Computed values

VTi<sub>3</sub>N<sub>2</sub> in #74; PBEsol+DMFT; Sommerfeld parameter γ: 9.468 mJ/(mol K²)
VHf<sub>2</sub>C<sub>2</sub> in #166; PBEsol+DMFT; Sommerfeld parameter γ: 7.695 mJ/(mol K²)
Heusler AlCo<sub>2</sub>Ta, -1% biaxial strain in the (110) plane; PBEsol+DMFT; Sommerfeld parameter γ: 18.800 mJ/(mol K²)
FeScC<sub>2</sub> in #38, +0.8% biaxial strain in the (001) plane; PBEsol+DMFT; Sommerfeld parameter γ: 13.780 mJ/(mol K²)
Pb<sub>2</sub>Fe<sub>3</sub> in #166, on the lattice of Fe3Sn2; PBEsol+DMFT; Sommerfeld parameter γ: 125.15 mJ/(mol K²)
Pt<sub>2</sub>CoMo in #123; PBEsol+DMFT; Sommerfeld parameter γ: 23.912 mJ/(mol K²)
IrCo<sub>7</sub>Ti<sub>8</sub> in #139; PBEsol+DMFT; Sommerfeld parameter γ: 96.26 mJ/(mol K²)
Co<sub>4</sub>ZrHf in #216; PBEsol+DMFT; Sommerfeld parameter γ: 27.696 mJ/(mol K²)
TiGeSi in #43; PBEsol+DMFT; Sommerfeld parameter γ: 3.018 mJ/(mol K²)
NbPt2 in Immm, +1.6% biaxial strain in the (001) plane; PBEsol+DMFT; Sommerfeld parameter γ: 4.452 mJ/(mol K²)
BiNi<sub>2</sub>SbP<sub>2</sub> in #4; PBEsol+DMFT; Sommerfeld parameter γ: 5.142 mJ/(mol K²)
NiPt<sub>2</sub>Co in #12; PBEsol+DMFT; Sommerfeld parameter γ: 88.16 mJ/(mol K²)
NiCo in #166, (10-11) surface, 8.5 Å film; PBEsol+DMFT; Sommerfeld parameter γ: 41.20 mJ/(mol K²)
MoWSi<sub>3</sub>C<sub>5</sub> in #160; PBEsol+DMFT; Sommerfeld parameter γ: 7.13 mJ/(mol K²)
NiPdSb<sub>4</sub> in #14; PBEsol+DMFT; Sommerfeld parameter γ: 4.782 mJ/(mol K²)
TaVAl in Imma; PBEsol+DMFT; Sommerfeld parameter γ: 6.675 mJ/(mol K²)
GaCr<sub>2</sub>C MAX phase; PBEsol+DMFT; Sommerfeld parameter γ: 10.520 mJ/(mol K²); vs experiment: Sommerfeld coefficient 20.248 mJ/(mol K²) (Cr2AlC type, specific heat)
MgSc3Ru2 in P4/mmm; PBEsol+DMFT; Sommerfeld parameter γ: 9.456 mJ/(mol K²)
MoHfSnS<sub>6</sub> in #156; PBEsol+DMFT; Sommerfeld parameter γ: 8.694 mJ/(mol K²)
Zr2NiCu in P21/m; PBEsol+DMFT; Sommerfeld parameter γ: 6.944 mJ/(mol K²)
InNiCoSb in #4, (100) surface, 4.9 Å film; PBEsol+DMFT; Sommerfeld parameter γ: 33.384 mJ/(mol K²)
Fe<sub>3</sub>VTa<sub>2</sub> in #166; PBEsol+DMFT; Sommerfeld parameter γ: 41.934 mJ/(mol K²)
Au<sub>2</sub>TiHf in #99; PBEsol+DMFT; Sommerfeld parameter γ: 5.328 mJ/(mol K²)
L12 TiPd3 in Pm-3m, +1.2% biaxial strain in the (111) plane; PBEsol+DMFT; Sommerfeld parameter γ: 4.108 mJ/(mol K²)
AgNiSc<sub>2</sub> in #225; PBEsol+DMFT; Sommerfeld parameter γ: 8.332 mJ/(mol K²)
Mo<sub>2</sub>CSi in #31; PBEsol+DMFT; Sommerfeld parameter γ: 5.892 mJ/(mol K²)
Nb8Ga in Fmmm; PBEsol+DMFT; Sommerfeld parameter γ: 23.409 mJ/(mol K²)
Co<sub>5</sub>Ir<sub>2</sub> in #166; PBEsol+DMFT; Sommerfeld parameter γ: 71.89 mJ/(mol K²)
CuNiLa<sub>2</sub>Si<sub>4</sub> in #38, +2.4% biaxial strain in the (001) plane, other dimensions held; PBEsol+DMFT; Sommerfeld parameter γ: 5.432 mJ/(mol K²)
AlNb<sub>2</sub>Ta in #123, (110) surface, 4.8 Å film; PBEsol+DMFT; Sommerfeld parameter γ: 12.092 mJ/(mol K²)
RhIrBaO<sub>6</sub> in #149, -1% uniaxial strain along [0001]; PBEsol+DMFT; Sommerfeld parameter γ: 8.172 mJ/(mol K²)
Pt<sub>2</sub>NbLi in #123, -1% biaxial strain in the (001) plane; PBEsol+DMFT; Sommerfeld parameter γ: 6.388 mJ/(mol K²)